Calculated properties

Q: What does r²SCAN+rVV10 give for Al2FeMgRh4 (P4/mmm, tetragonal)?
A: The net magnetic moment is 4.46 μB/formula unit.

Q: What does r²SCAN+rVV10 give for ScTe3TlZn (R3m, rhombohedral)?
A: The magnetic moment is 0.00 μB/formula unit.

Q: What does DFT (r2SCAN) give for CrNaTe2 (P6_3mc, hexagonal) (remark: the magnetic order is undecided)?
A: The total spin moment is 3.0 μB per formula unit.

Task: estimate the vdW-DF-cx result for CuMnNi6 (P4/mmm, tetragonal) (remark: another spin order may be lower).
Answer: net magnetic moment 6.06 μB per formula unit

Q: What does rSCAN give for CaCu5-type LaCo5 (P6/mmm)?
A: The total magnetization is 7.88 μB per formula unit.

Task: estimate the DFT (r2SCAN) result for Ir3NiSi2 (P2_1/m, monoclinic).
Answer: total spin moment per formula unit 0.00 μB

Task: estimate the DFT (r2SCAN) result for TiP (P63/mmc).
Answer: net magnetic moment 0.00 μB/formula unit

Q: What does DFT (r2SCAN) give for CuO4Sc2 (P2/c, monoclinic) (remark: the magnetic order is undecided)?
A: The total spin moment per formula unit is 0.00 μB.

Task: estimate the DFT (r2SCAN) result for Co2GaLa (P6_3/mmc, hexagonal) (remark: another spin order may be lower).
Answer: net magnetisation per formula unit 3.09 Bohr magnetons

Task: estimate the DFT-PBEsol result for Mn2SSe (P3m1, trigonal) (remark: not the ground state).
Answer: net magnetisation per formula unit 9.82 Bohr magnetons

Task: estimate the DFT-PBE result for B2Ca (P6/mmm, hexagonal).
Answer: magnetic moment 0.00 μB per formula unit

Task: estimate the DFT (r2SCAN) result for MnFe2O4 (Fd-3m).
Answer: total magnetization 11.12 μB per formula unit

Q: What does r²SCAN+rVV10 give for BiCSbY4 (Cmcm, orthorhombic)?
A: The total magnetization is 1.06 μB per formula unit.

Task: estimate the vdW-DF result for B2 CoHf (Pm-3m) (remark: not the ground state; doubtful: the cell isn't fully relaxed).
Answer: magnetic moment per formula unit 0.86 μB

Q: What does HSE12 give for Mg2MnS8Sc3 (R-3m, rhombohedral) (remark: another spin order may be lower)?
A: The net moment per formula unit is 4.00 μB.

Q: What does DFT (LDA) give for B2CoMn (I-4m2, tetragonal) (remark: another spin order may be lower)?
A: The magnetic moment is 1.31 μB per formula unit.